1. Ca3LaTa3O12 (R3m, #160): AM05 cell volume (hexagonal axes) 716.2 Å³, number of formula units Z 3
2. ZrCu5 (P6/mmm): r2SCAN cell volume 81.66 Å³, number of formula units Z 1
3. La2NiGaO6 (C2/m, #12): r²SCAN+U cell volume (20 atoms) 233.4 Å³
4. GaAlTe3 (C2/m, #12): SevenNet-0 (machine-learned potential) cell volume (Z = 4) 600.3 Å³
5. In4NAsP2 (P3m1, #156): PET-OMat-S (machine-learned potential) cell volume (Z = 1) 195.7 Å³, volume per atom 24.46 Å³
6. stannite Cu2ZnGeSe4 (I-42m): SG4 cell volume 342.0 Å³, number of formula units Z 2
7. RuNiCuGa (F-43m, #216): LAK cell volume 206.8 Å³, number of formula units Z 4
8. NaMgScBr6 (C2): r²SCAN+rVV10 cell volume (18 atoms) 524.5 Å³
9. AgCu2AuSn2 (I4mm, #107): PBEsol cell volume 213.5 Å³, number of formula units Z 2
10. BaHOI (P6_3mc, #186): r²SCAN+D3(BJ) cell volume (Z = 2) 208.8 Å³
11. IrRh3Pt12 (Imm2, #44): PBEsol cell volume 506.6 Å³, number of atoms in the cell 32, volume per atom 15.83 Å³
12. Mn4AuZnN2 (Amm2): r2SCAN cell volume 197.6 Å³, number of atoms in the cell 16
13. Ta3V2Re6Si (Cmmm): r2SCAN cell volume (Z = 2) 359.6 Å³
14. Na3PaF8 (I4/mmm): PBEsol cell volume (Z = 2) 323.2 Å³
15. WMo3S8 (P63/mmc): HSE06+D3 cell volume 400.1 Å³, number of atoms in the cell 24
16. D024 ZrPd3 (P6_3/mmc, #194): r²SCAN+rVV10 cell volume 253.0 Å³, number of atoms in the cell 16
17. Hf2NbB6 (P6/mmm, #191): PET-MAD-S 1.6 (machine-learned potential) cell volume 86.96 Å³, number of atoms in the cell 9
18. ordered Ba5Mg0.5Cd0.5 (I4/mmm, #139): PBEsol cell volume 1232 Å³, number of atoms in the cell 24
19. BeZnSi2As4 (I-4): PET-MAD-S 1.6 (machine-learned potential) cell volume 323.6 Å³, number of formula units Z 2
20. Ga6AlInN8 (Cm): r2SCAN cell volume 377.3 Å³, number of formula units Z 2
21. Co9S8 (Fm-3m): r2SCAN cell volume 917.2 Å³, number of atoms in the cell 68
22. TaVRhPt (Pmmm): r2SCAN cell volume (4 atoms) 59.76 Å³
23. Au (Im-3m): PBEsol cell volume (2 atoms) 34.02 Å³
24. V2Ni (Fmmm, #69): r2SCAN cell volume 145.6 Å³, number of formula units Z 4